DFT results

melt-quenched amorphous As₃Te₂Se₅ by r2SCAN+rVV10 (remark: a learned potential made the glass; its conductivities tend to be high) -> Cahill-Watson-Pohl minimum thermal conductivity at T = 300 K 0.25 W/(m K), high-temperature minimum thermal conductivity (Cahill model) 0.25 W/(m K), compressional wave velocity 2.13 km/s, transverse speed of sound 1.15 km/s
amorphous Si54Al46 oxynitride with 41% N by r2SCAN+rVV10 (remark: a learned potential made the glass) -> Cahill-Watson-Pohl minimum thermal conductivity at T = 300 K 1.4 W/(m K), high-temperature minimum thermal conductivity (Cahill model) 2.0 W/(m K), compressional wave velocity 8.45 km/s, transverse speed of sound 4.82 km/s
melt-quenched amorphous gallium-germanium-selenium (15 at.% Ga, 25 at.% Ge and 60 at.% Se) by r2SCAN+rVV10 (remark: a learned potential made the glass; its conductivities tend to be high) -> Cahill-Watson-Pohl minimum thermal conductivity at T = 300 K 0.34 W/(m K), high-temperature minimum thermal conductivity (Cahill model) 0.35 W/(m K), compressional wave velocity 2.73 km/s, transverse speed of sound 1.50 km/s
melt-quenched amorphous Al₂₄.₃Si₁₆.₂O₄₁.₁N₁₈.₅ by r2SCAN+rVV10 (remark: a learned potential made the glass) -> Cahill-Watson-Pohl minimum thermal conductivity at T = 300 K 1.4 W/(m K), high-temperature minimum thermal conductivity (Cahill model) 2.0 W/(m K), compressional wave velocity 8.32 km/s, transverse speed of sound 4.65 km/s